V5GaC2 (vanadium gallium carbide) (space group Immm) was studied in r2SCAN, where its D(EF) equals 0.39 per eV per atom.

the La-Pd-Ag-Zn compound LaPdAgZn (space group R3m) was studied in r2SCAN, where its D(EF) equals 0.53 per eV per atom.

Zr2As5 (zirconium arsenide) (space group Cmcm) was studied in r2SCAN+rVV10, where its D(EF) equals 0.36 per eV per atom.

Within r2SCAN, the Sc-Ni-Ga compound Sc11Ni4Ga9 (space group Cmmm) is found to have a D(EF) of 0.50 per eV per atom.

SrCaAu2Sb2 (strontium calcium gold antimonide) (space group P-3m1) was studied in r2SCAN+rVV10, where its D(EF) equals 0.038 per eV per atom.

Within r2SCAN+rVV10, Cs2Np2PuTe6 (cesium neptunium plutonium telluride) (space group C2/m) is found to have a D(EF) of 0.10 per eV per atom.

Cu7ZnSi2 (copper zinc silicide) (space group I4/mmm) was studied in r2SCAN, where its D(EF) equals 0.25 per eV per atom.

Within r2SCAN+rVV10, Y3InP (yttrium indium phosphide) (space group Pnma) is found to have a D(EF) of 0.57 per eV per atom.

the Ni-Pd-Al compound NiPd4Al5 (space group P4/mmm) was studied in r2SCAN, where its D(EF) equals 0.31 per eV per atom.

the V-Pd-Cu compound VPd12Cu3 (space group P4/mmm) was studied in r2SCAN, where its D(EF) equals 0.98 per eV per atom.

LaNiIrGa2 (space group I-4m2) was studied in r2SCAN, where its D(EF) equals 0.67 per eV per atom.

Zr7Zn (space group Fm-3m) was studied in r2SCAN, where its D(EF) equals 1.59 per eV per atom.

Within r2SCAN, MgRu2Sb2 (space group I4/mmm) is found to have a D(EF) of 0.37 per eV per atom.

Within r2SCAN, the Ca-Cu-Ga compound Ca2Cu5Ga5 (space group Pmmm) is found to have a D(EF) of 0.32 per eV per atom.

Within r2SCAN+rVV10, TiMo2Se2S4 (space group P3m1) is found to have a D(EF) of 0.048 per eV per atom.

the Mo-Cr-Ru compound MoCr4Ru (space group F-43m) was studied in r2SCAN, where its D(EF) equals 0.97 per eV per atom.

the La-Ir-Ga compound LaIr2Ga5 (space group Immm) was studied in r2SCAN, where its D(EF) equals 0.39 per eV per atom.

Nb2V4W3 (space group P-3m1) was studied in r2SCAN, where its D(EF) equals 1.16 per eV per atom.

Cs2CoFeS4 (space group Fddd) was studied in r2SCAN+rVV10, where its D(EF) equals 0.33 per eV per atom.

the Ba-Pd-Al compound Ba2PdAl (space group R3m) was studied in r2SCAN+rVV10, where its D(EF) equals 0.75 per eV per atom.

the Yb-Pd-Al compound YbPd2Al3 (space group P6/mmm) was studied in r2SCAN, where its D(EF) equals 1.04 per eV per atom.

Within r2SCAN, Mg3Ir3Si8 (magnesium iridium silicide) (space group F-43m) is found to have a D(EF) of 0.41 per eV per atom.

YMgPd2As2 (yttrium magnesium palladium arsenide) (space group P6_3/mmc) was studied in r2SCAN, where its D(EF) equals 0.23 per eV per atom.

V3Rh4Ge (space group P21) was studied in r2SCAN, where its D(EF) equals 0.32 per eV per atom.